Computed values

crystal	space group	case	theory	result
Hf3Co4Ge2Si2	C2/m	Y on the Hf site (6-fold site), 1 in 9	HSE	density of states within about 0.4 eV of the Fermi energy 0.357 states/eV per atom
MgNi2O4	Cmcm	-	r2SCAN+U	elastic constant C11 362 GPa; elastic constant C12 109 GPa; elastic constant C13 95.7 GPa; elastic constant C22 340 GPa; elastic constant C23 134 GPa; elastic constant C33 343 GPa
HoPtSb	F-43m	-	HSE	undoped electrical conductivity over relaxation time at 600 K 0.0043 ×10¹⁸ per Ω m s; undoped electrical conductivity over relaxation time at 900 K 0.11 ×10¹⁸ per Ω m s
SrTi2O5	Cmcm	(001) facet, outermost layer half a layer of SrO, subsurface O, from the bulk band edges	HSE	valence band maximum below the vacuum level 5.70 eV